According to DFT (r2SCAN), BaSrAgCuO4 (space group Pmmm, No. 47) (+1.2% shear deformation between [100] and [001]) has a density of states within about 0.2 eV of the Fermi level of 0.158 states/eV per atom, an energy relative to the unstrained cell of 0.269 meV/atom and a shear stress of 0.489 GPa.
According to hybrid DFT (HSE06), YGe2 (space group I4_1/amd, No. 141) (under biaxial strain of -1% in the (001) plane) has a density of states within about 0.2 eV of the Fermi level of 0.309 states/eV per atom, an energy relative to the unstrained cell of 2.371 meV/atom and a mean in-plane stress, positive in tension of -1.540 GPa.
At the hybrid DFT (HSE06) level, the (110) face of Zr3RuO (space group Cmcm, No. 63) (film thickness 12.6 Å) shows a density of states within about 0.2 eV of the Fermi level of 0.554 states/eV per atom.
According to r2SCAN+SOC, simple cubic Po has a density of states within about 0.2 eV of the Fermi level of 0.582 states/eV per atom and a mean Fermi velocity of 11.71 10⁵ m/s.